Computed values

Compound  Symmetry  System  experimental value  Method  Remark  Result
Si–K–Ti–O glass (28.9 at.% Si, 4.6 at.% K, 2.1 at.% Ti and 64.3 at.% O)  -  -  -  r2SCAN+rVV10  a learned potential made the glass; the cells have voids  electronic dielectric constant 2.27; static dielectric constant 5.22
F4MgSn  C2/c, no. 15  -  -  r2SCAN meta-GGA  -  bulk modulus 73 GPa
Be4CdTe5  I-4m2, no. 119  -  -  r2SCAN and r2SCAN+rVV10  -  largest Pockels coefficient 1.36 pm/V; largest n3r 25.9 pm/V; largest n3r over the permittivity along the field 2.86 pm/V
Mg4Ta2Pd3Pt3  P4/mmm  -  -  PBEsol+DMFT  -  largest lasting moment of a d shell in the paramagnet 0.021 μB; largest instantaneous moment of a d shell 0.679 μB; mass enhancement of the quasiparticles 1.003
RaMnN2  Cmce  -  -  r2SCAN meta-GGA  -  states at Fermi level with spin-orbit coupling 0.28 per eV per atom
MgSc5CuNi5  Cm  -  -  r2SCAN meta-GGA  -  density of states within about 0.4 eV of the Fermi level 0.623 states/eV per atom; energy of mixing from MgSc5Cu6 and MgSc5Ni6 in the Immm structure 0.825 meV/atom
Hf3O8Zr  P1, no. 1  -  -  r2SCAN meta-GGA  -  electron mass (at 39° from b) 2.1 m_e; electron mass (at 41° from c) 2.2 m_e; electron mass (at 49° from the normal to the bc plane) 4.3 m_e
BaS4Sc2  Pnma, no. 62  n-type carriers  -  r2SCAN + SOC  -  Seebeck coefficient at 900 K (doping 1e+18 per cm³) -592 μV/K; Seebeck coefficient at 900 K (doping 1e+19 per cm³) -395 μV/K; Seebeck coefficient at 900 K (doping 1e+20 per cm³) -205 μV/K; Seebeck coefficient at 900 K (doping 1e+21 per cm³) -73 μV/K
B4C  Cm  S on C's site, site 2a at 0.2 0 0.99  -  r2SCAN with HSE06 band edges  -  emission width at 300 K (hole capture at charge +1) 0.42 eV
Co2Ga9Sc3  Immm, no. 71  -  -  r2SCAN meta-GGA  metallic, and in good metals electrons carry most of the heat  bulk over shear modulus 1.50; longitudinal sound speed 5.48 km/s; transverse sound speed 3.25 km/s; mean sound speed 3.60 km/s; Debye temperature 428 K; minimum lattice thermal conductivity 1.1 W/(m K)
LaGeSi  Immm  -  -  r2SCAN meta-GGA  -  resistivity times mean free path along worst axis 27.7 ×10⁻¹⁶ Ω m²
TiSiO4  I41/a  on the lattice of ZrSiO4  -  DFT (PBEsol)  -  lowest optical phonon at the zone centre (negative if imaginary) 137.6 cm⁻¹; mean electronic relative permittivity 6.591; long-wavelength refractive index (mean over directions) 2.567; birefringence (extraordinary less ordinary index) -0.082
C5Ta3Zr2  C2/m, no. 12  -  -  DFT (PBEsol)  -  density of states within about 0.4 eV of the Fermi level 0.277 states/eV per atom
PbHo2S4  Pnma  -  -  HSE06 hybrid DFT  4f levels left out  computed band gap 3.13 eV
rock-salt BaS  -  -  formation enthalpy -460.2 kJ/mol, or -2.385 eV/atom (298.15 K)  optB88-vdW  -  energy of formation -2.31 eV/atom
ZnTa2O6  P42/mnm  N on O's site, site 4f at 0.31 0.31 0  -  r2SCAN with HSE06 band edges  -  zero phonon line (electron capture at charge 0) 3.02 eV; relaxation energy (electron capture at charge 0) 1.36 eV; mean phonon energy (electron capture at charge 0) 59 meV; lower bound on the Huang Rhys factor (electron capture at charge 0) 23.0; classical barrier to nonradiative capture (electron capture at charge 0) 0.51 eV; emission peak if radiative (electron capture at charge 0) 1.66 eV
Au2BrCs4H  P2/m, no. 10  -  -  r2SCAN+rVV10  -  mean electron mass 0.68 m_e
Ni2Te  Cmcm  on the lattice of Ni2Se  -  HSE06 hybrid DFT  -  density of states within about 0.2 eV of the Fermi level 0.543 states/eV per atom
V2CuGa  Pmmm  -  -  HSE06 hybrid DFT  -  energy of formation -0.12 eV/atom
beta-Ga2O3  C2/m, no. 12  V_Ga-Al_Ga associate  -  PBE0  Al_Ga–v_Ga(+1) can rearrange into a lower defect; Al_Ga–v_Ga can rearrange into a lower defect; v_Ga(+1) can rearrange into a lower defect; the host may rearrange around v_Ga(+1); v_Ga can rearrange into a lower defect  binding energy (positive if they attract) (Al_Ga(0) + v_Ga(+1) → Al_Ga–v_Ga(+1)) -0.88 eV
(10-14)-oriented B16Ca7MgO48Zr8 surface  R-3, no. 148  -  -  r2SCAN meta-GGA  -  surface energy 0.94 J/m2
indium monoselenide (0001) (P-6m2)/barium titanate (100) (P4mm) junction  -  -  -  r2SCAN+rVV10  -  work of separation 0.34 J/m²; shortest distance across 3.07 Å; interface dipole -0.24 eV
ErGa2Ni  Cmcm, no. 63  -  -  r2SCAN meta-GGA  -  colour CIELAB (L*) 78; colour CIELAB (a*) 4; colour CIELAB (b*) 7; colour CIELAB (C*) 8
CoF12Ta2  P-1, no. 2  -  -  r2SCAN+U+rVV10  -  electron mass (at 7° from a) 22 m_e; electron mass (at 19° from the normal to the ac plane) 38 m_e
NbRu3  P63/mmc, no. 194  -  -  r2SCAN meta-GGA  -  volume 14.5 Å³/atom
C2Mn2Y  I4/mmm, no. 139  -  -  r2SCAN meta-GGA  doubtful: it relaxed to a cell whose proportions differ from the given one's by over 8%  density of states within about 0.2 eV of the Fermi level 0.420 states/eV per atom; spin polarisation near the Fermi level -33.15 %; largest spin moment on one atom 1.767 μB
Nb2SeS2  P-3m1  -  -  r2SCAN+rVV10  -  net moment 0.00 μB/atom
Ba3N2Sb2Sr3  P63/mmc, no. 194  V_Sr, growth conditions giving the lowest defect formation energy  -  r2SCAN+rVV10 with HSE06 band edges  further charges may be stable  formation energy with Fermi level in mid gap 1.48 eV
δ-GaSe  P63mc  neutral Se vacancy, site 2a at 0 0 0.21, Se-rich  -  r2SCAN+rVV10  -  unrelaxed formation energy 3.52 eV; change of net moment 0.0 μB
Ca3Ga2Pd4  C2/m, no. 12  -  -  r2SCAN meta-GGA  -  elastic constant (C44) 33.8 GPa; elastic constant (C55) 16.2 GPa; elastic constant (C66) 22.8 GPa; elastic constant (C15) 0.4 GPa; elastic constant (C25) 6.3 GPa; elastic constant (C35) 2.6 GPa
Cr5Ga  P-3m1, no. 164  -  -  r2SCAN meta-GGA  -  shear modulus 112 GPa; Young's modulus 250 GPa
As2NiO6  P-31m, no. 162  T = 300 K  -  r2SCAN+U  -  cubic forces at classical thermal displacements percent of harmonic 10; four phonon percent of heat carrying phonons scattering 4; tunnelling percent of conductivity 1